Calculated properties

According to DFT-PBEsol, tetragonal RbCu4Se3 (P4/mmm) has a unit-cell volume (8 atoms) of 155.0 Å³. According to TPSS, rhombohedral Ca2RuZn3 (R-3m) has a unit cell volume (hexagonal axes) of 332.7 Å³, a number of atoms in the cell of 18 and a volume per atom of 18.49 Å³. At the r²SCAN+rVV10 level, Zr2Te5 (Cmcm) shows a conventional cell volume of 765.2 Å³ and a number of atoms in the cell of 28. At the DFT-r2SCAN level, trigonal ZrMoN2 (P-3m1) shows a volume of the unit cell (4 atoms) of 44.43 Å³. At the DFT-r2SCAN level, orthorhombic HfVMo (Imma) shows a unit cell volume of 203.6 Å³ and a number of formula units Z of 4. According to PET-OMAD-S (machine-learned potential), Ge2C3 (Imma) has a unit cell volume (20 atoms) of 235.0 Å³. According to DFT-r2SCAN, orthorhombic Ti3RhPd2 (Pmmm) has a unit-cell volume (Z = 1) of 91.26 Å³. At the r²SCAN+rVV10 level, monoclinic RbTeSe (Cm) shows a unit-cell volume of 470.6 Å³ and a number of formula units Z of 4. At the DFT-PBEsol level, Cu4TeSe5 (I4/m) shows a unit-cell volume (20 atoms) of 359.1 Å³ and a volume per atom of 17.96 Å³. At the optB86b-vdW level, NaCl-type AgI shows a volume of the conventional unit cell (Z = 4) of 224.0 Å³ and a volume per atom of 28.00 Å³. At the vdW-DF-C09 level, triclinic ordered Sn0.5Ge0.5S (P1) shows a volume of the conventional unit cell of 353.0 Å³, a number of atoms in the cell of 16 and a volume per atom of 22.06 Å³. At the r²SCAN+rVV10 level, rhombohedral SrTh2O2N2 (R-3m) shows a cell volume V (hexagonal axes, 21 atoms) of 345.9 Å³. At the DFT (LDA) level, trigonal HgS (P3_121) shows a cell volume of 119.8 Å³ and a number of formula units Z of 3. According to r²SCAN+rVV10, Ag2CdGeTe3Se (Cm) has a cell volume V (16 atoms) of 482.2 Å³. At the MACE-MPA-0 (machine-learned potential) level, rhombohedral Cd2Hg3Te5 (R3m) shows a cell volume (hexagonal axes) of 1108 Å³ and a number of formula units Z of 3. At the DFT (LDA) level, hexagonal-diamond Ge (P6_3/mmc) shows a unit-cell volume (4 atoms) of 89.15 Å³. According to HSEsol, tetragonal NiGe2O6 (P4_2/mnm) has a unit cell volume (18 atoms) of 158.6 Å³. At the DFT-HSE06 level, Sr2CuAuO4 (C2/m) shows a cell volume (16 atoms) of 242.7 Å³ and a volume per atom of 15.17 Å³. According to DFT-PBE, L10 NiFe has a volume of the unit cell (Z = 1) of 22.63 Å³. At the WC level, cubic NiAgIn (F-43m) shows a unit cell volume of 215.0 Å³ and a number of formula units Z of 4. At the DFT-PBEsol level, orthorhombic Ta2CrC3 (Immm) shows a cell volume of 123.7 Å³ and a number of atoms in the cell of 12. At the r²SCAN+rVV10 level, Y6Bi2O7 (P-4m2) shows a unit cell volume of 276.0 Å³, a number of atoms in the cell of 15 and a volume per atom of 18.40 Å³. At the optB88-vdW level, monoclinic CdSn2ZnO4 (Pm) shows a unit cell volume of 127.7 Å³ and a number of formula units Z of 1. According to DFT (LDA), orthorhombic RuGa2 (Fddd) has a volume of the conventional unit cell (24 atoms) of 327.5 Å³. According to DFT-PBEsol, tetragonal Zr2Ir (I4/mcm) has a cell volume V (Z = 4) of 235.9 Å³ and a volume per atom of 19.66 Å³. According to r²SCAN+rVV10, A15 Nb3Al has a unit cell volume (Z = 2) of 140.3 Å³ and a volume per atom of 17.54 Å³. According to r²SCAN+rVV10, C15H14N2O3 (C2/c) has a unit cell volume of 1270 Å³ and a number of formula units Z of 4. At the DFT-r2SCAN level, monoclinic Li2GeN2 (P2_1/c) shows a volume of the conventional unit cell (Z = 4) of 200.4 Å³. At the r²SCAN+rVV10 level, LiAcF4 (I41/a) shows a unit cell volume of 347.5 Å³ and a number of atoms in the cell of 24. According to DFT-r2SCAN, tetragonal La2Cu2S5 (P4_2/m) has a unit cell volume (18 atoms) of 399.8 Å³. At the r²SCAN+rVV10 level, orthorhombic LaRhSb (Pnma) shows a conventional cell volume (Z = 4) of 278.2 Å³. According to r²SCAN+rVV10, tetragonal CdZnIn4Se4S4 (P-4) has a unit cell volume of 366.1 Å³ and a number of formula units Z of 1.